First-principles data

According to hybrid DFT (HSE06), Si on Al's site in amorphous AlN (mean over sites) (remark: this method missed its lab check in oxides; a learned potential made the glass; only 3 of 6 sites gave a value) has a vertical level above valence band (charge -1 to 0) of 0.79 eV and a vertical level below conduction band (charge -1 to 0) of 2.68 eV.
At the hybrid DFT (HSE06) level, Hf substituting for La in non-crystalline LaAlO₃ (arithmetic mean over sites) (remark: this method missed its lab check; a learned potential made the glass; only 1 of 6 sites gave a value) shows a vertical level above valence band (charge +1 to 0) of 5.54 eV and a vertical level below conduction band (charge +1 to 0) of -0.34 eV.
According to hybrid DFT (HSE06), As substituting for In in non-crystalline InGaZnO₄ (arithmetic mean over sites) (remark: this method missed its lab check; a learned potential made the glass; often inside a band) has a vertical level above valence band (charge +1 to 0) of 2.90 eV and a vertical level below conduction band (charge +1 to 0) of -0.21 eV.
At the hybrid DFT (HSE06) level, Pb on Hf's site in amorphous Hf2Si2O5N2 (mean over sites) (remark: this method missed its lab check in oxides; a learned potential made the glass; only 3 of 6 sites gave a value) shows a vertical level above valence band (charge -2 to -1) of 0.58 eV and a vertical level below conduction band (charge -2 to -1) of 3.90 eV.
At the hybrid DFT (HSE06) level, interstitial C in non-crystalline SiO₂ (arithmetic mean over sites) (remark: this method missed its lab check; a learned potential made the glass; HSE06 spreads holes too much in silica; often inside a band) shows a vertical level above valence band (charge +1 to +2) of -0.59 eV, a vertical level below conduction band (charge +1 to +2) of 8.09 eV, a vertical level above valence band (charge -1 to -2) of 8.60 eV and a vertical level below conduction band (charge -1 to -2) of -1.11 eV.
According to hybrid DFT (HSE06), interstitial Cl in non-crystalline GeO₂ (arithmetic mean over sites) (remark: this method missed its lab check; a learned potential made the glass; only 1 of 6 sites gave a value) has a vertical level above valence band (charge -1 to 0) of 0.95 eV and a vertical level below conduction band (charge -1 to 0) of 4.20 eV.
According to hybrid DFT (HSE06), Ge on Al's site in amorphous Al3O3N (mean over sites) (remark: this method missed its lab check in oxides; a learned potential made the glass) has a vertical level above valence band (charge 0 to +1) of 0.96 eV, a vertical level below conduction band (charge 0 to +1) of 3.61 eV, a vertical level above valence band (charge 0 to -1) of 4.29 eV, a vertical level below conduction band (charge 0 to -1) of 0.28 eV, a vertical level above valence band (charge -1 to 0) of 0.88 eV and a vertical level below conduction band (charge -1 to 0) of 3.69 eV.
At the hybrid DFT (HSE06) level, Cd on Hf's site in amorphous HfAl2O5 (mean over sites) (remark: this method missed its lab check; a learned potential made the glass; only 3 of 6 sites gave a value) shows a vertical level above valence band (charge -2 to -1) of 0.33 eV and a vertical level below conduction band (charge -2 to -1) of 5.46 eV.
According to hybrid DFT (HSE06), Pb substituting for Hf in non-crystalline HfO₂ (arithmetic mean over sites) (remark: this method missed its lab check; a learned potential made the glass) has a vertical level above valence band (charge -1 to -2) of 3.52 eV, a vertical level below conduction band (charge -1 to -2) of 2.13 eV, a vertical level above valence band (charge -2 to -1) of 0.92 eV and a vertical level below conduction band (charge -2 to -1) of 4.73 eV.